ordered Mg0.25Zn0.75S in #215, interstitial S (S(i)), at the chemical potential limit most favorable to the defect | r2SCAN with HSE06 band edges | formation energy at the VBM for charge state +3: 1.38 eV | formation energy at the VBM for charge state +2: 0.87 eV | formation energy at the VBM for charge state +1: 1.35 eV | formation energy at the VBM for charge state 0: 1.93 eV | formation energy at the VBM for charge state -1: 5.24 eV | formation energy at the VBM for charge state -2: 8.57 eV
MoCr7 in R-3m, (10-10) surface, no spin | r2SCAN | surface energy γ: 3.56 J m-2
Sn(100) on N-ended TaN(10−12) (tungsten carbide structure) | r2SCAN+rVV10 | interface separation energy: 1.23 J m-2 | contact angle: 0 ° | interfacial spacing d: 1.83 Å
cadmium diarsenide (CdAs2) in #98, temperature: 300 | Boltzmann equation in PET-MAD, on a structure that the potential relaxed and DFT didn't | proportion of lattice thermal conductivity due to interband phonon tunnelling at 300 K (Boltzmann transport, machine-learned interatomic potential): 2.70 % | relative weight of the four-phonon channel in the scattering of phonons that carry heat, from MLIP-based Boltzmann transport at 300 K: 12.0 % | MLIP-BTE mean free path Λ50 at 50% thermal conductivity accumulation at 300 K: 45.7 nm | a-axis lattice thermal conductivity at 300 K (BTE, machine-learned potential): 2.53 W m-1 K-1 | MLIP-BTE κl ∥ b at 300 K: 2.53 W m-1 K-1 | lattice contribution to the c-axis thermal conductivity at 300 K from Boltzmann transport theory with a machine learning potential (MLP): 4.23 W m-1 K-1